In2GaBi in P4/mmm, No. 123
functional: r2SCAN+rVV10
partial DOS of In 5s states at E_F per eV and In atom: 0.16
partial DOS of In 5p states at E_F per eV and In atom: 0.23
partial DOS of Ga 4s states at E_F per eV and Ga atom: 0.16
partial DOS of Ga 4p states at E_F per eV and Ga atom: 0.26
partial DOS of Bi 6s states at E_F per eV and Bi atom: 0.037
partial DOS of Bi 6p states at E_F per eV and Bi atom: 0.62